DFT results

- Ca3(BO3)2 in R-3c, B vacancy, in the growth that favours it most: r2SCAN with HSE06 band edges charge-state +2 formation energy (EF at the VB maximum) 0.42 eV, charge-state +1 formation energy (EF at the VB maximum) 1.19 eV, charge-state 0 formation energy (EF at the VB maximum) 3.53 eV, charge-state -1 formation energy (EF at the VB maximum) 5.88 eV, charge-state -2 formation energy (EF at the VB maximum) 8.94 eV, charge-state -3 formation energy (EF at the VB maximum) 12.08 eV